PET-OMAD-S (machine-learned potential) run on HgZn (P-6m2) finished: volume of the unit cell = 37.64 Å³, number of formula units Z = 1
PET-MAD-S 1.6 (machine-learned potential) run on Y2ScIrGa3Ge2 (Amm2) finished: volume of the unit cell (Z = 2) = 339.1 Å³
r²SCAN run on NiSiSe (P213) finished: volume of the unit cell (12 atoms) = 184.7 Å³
vdW-DF2 run on hexagonal Ru7Al (P-6m2) finished: volume of the unit cell (8 atoms) = 118.6 Å³
r2SCAN+rVV10 run on cubic Tl2AgScF6 (Fm-3m) finished: volume of the unit cell (Z = 4) = 668.0 Å³
PET-OMat-S (machine-learned potential) run on monoclinic PbGeSi (C2/m) finished: volume of the unit cell = 334.8 Å³, number of formula units Z = 4, volume per atom = 27.90 Å³
r²SCAN run on PbBrCl (Pmn21) finished: volume of the unit cell = 191.2 Å³, number of atoms in the cell = 6
LDA run on γ-InSe (R3m) finished: volume of the unit cell (hexagonal axes) = 338.5 Å³, number of atoms in the cell = 12
r²SCAN run on tetragonal TbMn4Si2 (P4_2/mnm) finished: volume of the unit cell (14 atoms) = 224.7 Å³
HSE06 run on monoclinic SrPb5S6 (C2/m) finished: volume of the unit cell = 642.6 Å³, number of atoms in the cell = 24, volume per atom = 26.77 Å³
GGA-PBE run on tetragonal Cr2SiO6 (P4_2/mnm) finished: volume of the unit cell = 162.7 Å³, number of atoms in the cell = 18, volume per atom = 9.040 Å³
PET-OMat-S (machine-learned potential) run on cubic SrEu3O4 (Pm-3m) finished: volume of the unit cell = 133.8 Å³, number of formula units Z = 1